Simulation summary

| Compound | Symmetry | System | Theory | Remark | Result |
|---|---|---|---|---|---|
| α-AlAsO₄(0001)/silica(101) (I4̄2d) interface | - | - | r²SCAN+rVV10 | - | minimum interfacial distance 1.66 Å |
| TaNbO₂N₂ | No. 12 | - | r2SCAN | - | computed band-gap energy 2.33 eV |
| K₂PtH₄ | No. 136 | free holes | HSE06 with spin–orbit coupling | The holes are so heavy that they may hop rather than move in bands, which the calculation assumes | maximum PF/τ at room temperature 5.6 ×10¹⁰ W/(m K² s); maximum PF/τ at 600 K 4.3 ×10¹⁰ W/(m K² s); maximum PF/τ at 900 K 3.4 ×10¹⁰ W/(m K² s) |
| half-Heusler ScPtSb | No. 216 | N replacing Sb, in the growth that favours it most | r²SCAN with HSE06 band edges | further charges may be stable | formation energy in the -1 charge state with the Fermi level at the valence band maximum 5.47 eV; formation energy in the -2 charge state with the Fermi level at the valence band maximum 5.74 eV; formation energy in the -3 charge state with the Fermi level at the valence band maximum 6.20 eV; formation energy in the -4 charge state with the Fermi level at the valence band maximum 6.74 eV |
| Fr2PaCl6 | P-3m1 | - | r²SCAN+rVV10 | - | nearest-neighbour bond length d(Pa–Cl) 2.65 Å; nearest-neighbour bond length d(Fr–Cl) 3.68 Å |
| TlMnScSe₃ | No. 63 | - | r²SCAN+rVV10 | - | mean atoms-in-molecules (AIM) basin volume for Tl 29.2 Å³; mean atoms-in-molecules (AIM) basin volume for Mn 13.1 Å³; mean atoms-in-molecules (AIM) basin volume for Sc 10.9 Å³; mean atoms-in-molecules (AIM) basin volume for Se 31.8 Å³ |
| Cs₄YNp₃S₈ | No. 166 | - | r²SCAN+rVV10 shifted to the HSE06 gap | - | ordinary refractive index at 589 nm 2.64; RI at 589 nm (along c) 2.28 |
| NaLi2P | R3m | - | PET-OMat-S (machine-learned potential) | - | formation enthalpy -0.55 eV/atom |